Crystal & Space group & Method & Isochoric heat capacity (50 K) [J/(mol K)] & Isochoric heat capacity (100 K) [J/(mol K)] & Isochoric heat capacity (200 K) [J/(mol K)] & Isochoric heat capacity (298 K) [J/(mol K)] & Isochoric heat capacity (600 K) [J/(mol K)] & Isochoric heat capacity (1000 K) [J/(mol K)] \\
\hline
Cr₄CuMgSe₈ & F4̄3m & r2SCAN & 91 & 213 & 302 & 326 & 343 & 347 \\
YHg & Pm-3m & r2SCAN & 31.6 & 43.4 & 48.0 & 49.0 & 49.6 & 49.8 \\
HgMgTe₂ & R3m & r2SCAN+rVV10 & 49.6 & 75.2 & 91.6 & 96.0 & 98.8 & 99.6 \\
Sr6TeSe5 & C2/m & r2SCAN+rVV10 & 133 & 236 & 282 & 292 & 298 & 299 \\